Computed values

half-Heusler DyNiSb, mobile holes (h⁺)
functional: r2SCAN+SOC
remark: The undoped crystal's own electrons and holes change the coefficient by 10 μV/K or more up to 10¹⁹ per cm³ at 600 K and up to 10²⁰ at 900 K, and the second set's often at heavier doping and lower temperature too. Those values hang on the gap, and on giving electrons and holes the same relaxation time. In the DFT code and without spin-orbit coupling, HSE06 gives these bands a gap of 0.45 eV
Seebeck coefficient at 300 K (doping 1e+18 per cm³): 478 μV/K
Seebeck coefficient at 300 K (doping 1e+19 per cm³): 285 μV/K
Seebeck coefficient at 300 K (doping 1e+20 per cm³): 121 μV/K
Seebeck coefficient at 300 K (doping 1e+21 per cm³): 33 μV/K

InMg2Pd4Sn in #166
functional: r2SCAN
elastic constant (C11): 197 GPa
elastic constant (C12): 95.4 GPa
elastic constant (C13): 78.4 GPa
elastic constant (C33): 216 GPa
elastic constant (C44): 34.1 GPa
elastic constant (C14): -22.8 GPa

Ba2Cu3O6Tm in #123
functional: r2SCAN
remark: 4f levels left out
theoretical band gap: 0.17 eV

orthorhombic perovskite barium zirconium sulfide, S-site vacancy, site 4c at 0.5 0.25 0.56
functional: DD-RSH-CAM
remark: further charges may be stable
transition level above valence band (+2/+1): 1.99 eV
transition level below conduction band (+2/+1): 0.00 eV
transition level above valence band (+1/0): 1.99 eV
transition level below conduction band (+1/0): 0.00 eV

Ga2Mg3Rh in #71
functional: r2SCAN
colour CIELAB (L*): 78
colour CIELAB (a*): 4
colour CIELAB (b*): 4
colour CIELAB (C*): 6

In3Pt in #63
functional: r2SCAN
absorption of a small sphere in water (400 to 700 nm): 10 μm²/μm³
absorption of a small sphere in water (700 to 1350 nm): 3.0 μm²/μm³

Br2Cl4K2U in #12
functional: r2SCAN+U shifted to the HSE06 gap
onset of direct absorption at 1 per μm: 3.67 eV
theoretical onset above band gap: 0.52 eV
direct absorption at 589 nm: 0.00 per μm
efficiency of an ideal solar cell 0.5 μm thick by direct absorption: 0.4 %

Ta2O5 glass, In at the Ta position
functional: HSE06
remark: this method missed its lab check; a learned potential made the glass; often inside a band
standard deviation over sites of the vertical level above valence band (charge -3 to -4): 0.14 eV

YPdPt in Cmcm
functional: r2SCAN
wavelength (dip in reflectance): 560 nm
reflectance (dip in reflectance): 46 %

CuInRu2Sc4 in #166
functional: r2SCAN
nearest neighbours (Sc–Cu): 2.71 Å
nearest neighbours (Sc–Ru): 2.76 Å
nearest neighbours (Sc–In): 2.90 Å

L10 AuFe
functional: r2SCAN
rms displacement along one axis at 298 K (Fe): 0.089 Å
rms displacement along one axis at 298 K (Au): 0.082 Å

Al3Co8CuTa4 in #221
functional: r2SCAN
theoretical band gap: 0.00 eV

NaEuAg2In4 in Amm2
functional: r2SCAN
resistivity times mean free path along worst axis: 31.5 ×10⁻¹⁶ Ω m²
spin polarisation of current: -11 %

AlF6Mg in #225
functional: r2SCAN
mean phonon frequency: 298 cm-1
Debye temperature of the mean phonon frequency: 571 K
widest phonon gap: 90 cm-1
zero point energy: 55.4 meV/atom
isochoric specific heat at 298 K: 0.991 J/(g K)

Bi2GePd3 in #36
functional: r2SCAN
interband ε2 (3 eV): 14
interband ε2 (5 eV): 6.7

B5IMg8N10 in #74, N-site vacancy, site 16j at 0.14 0.04 0.65
functional: r2SCAN with HSE06 band edges
remark: further charges may be stable
transition level above valence band (+1/0): 2.97 eV
transition level below conduction band (+1/0): 0.96 eV